KErS2(10-14) [R-3m] on top of SnSe(111) [Cmcm] by r2SCAN+rVV10 → work of separation 0.50 J/m^2, smallest cross-interface atomic separation 2.66 angstrom, interface dipole potential step ΔV -0.59 eV
FeSe2(010) [Pnnm] on top of SrO(100) [Fm-3m], coincidence cell 2 by r2SCAN+rVV10 → work of separation 0.450 J/m^2, smallest cross-interface atomic separation 3.18 angstrom, interface dipole potential step ΔV 1.06 eV
TmAu(110) [Pm-3m] on top of ZnSe(110) [F-43m] by r2SCAN+rVV10 (remark: this method failed a lab check: work of separation) → work of separation 1.39 J/m^2
MoC(10-11) [P-6m2] on top of LuTaO4(010) [P2/c] by r2SCAN+rVV10 (remark: this method failed a lab check: work of separation) → work of separation 1.28 J/m^2